DFT results

- ilmenite-type TlSbO3 (R-3), (0001) surface: band alignment in G0W0 (on r2SCAN's bands) E_vac − E_VBM (G0W0, lowest-energy surface) 6.33 eV, surface electron affinity from one-shot GW 2.19 eV
- TlBi(PO₄)₂(010) (No. 6): band alignment in G0W0 (on r2SCAN's bands) E_vac − E_VBM (G0W0, lowest-energy surface) 8.48 eV, surface electron affinity from one-shot GW 6.57 eV
- GeI2 (R-3m), (0001) surface: band alignment in G0W0 (on r2SCAN's bands) E_vac − E_VBM (G0W0, lowest-energy surface) 6.73 eV, surface electron affinity from one-shot GW 3.83 eV
- LaTeCl (P4/nmm), (111) surface: band alignment in G0W0 (on r2SCAN's bands) E_vac − E_VBM (G0W0, lowest-energy surface) 5.18 eV, surface electron affinity from one-shot GW 3.58 eV